Simulation summary

We ran phonons alone in r2SCAN, at 300 K on tetragonal Nb$_3$Ge$_2$ in #127 and found that its electron mean free path λ at 300 K (r2SCAN, with any SOC correction) is 2.7 nm and its resistivity due to phonon scattering at 300 K, calculated with the r2SCAN functional and any correction for spin-orbit interaction is 64.40 uOhm cm.